First-principles data

formula  symmetry  theory  undoped carriers of each sign (900 K) [per cm³]
BaAg$_{2}$GeSeS$_{3}$  P1  HSE06 + spin-orbit coupling  3.2e+15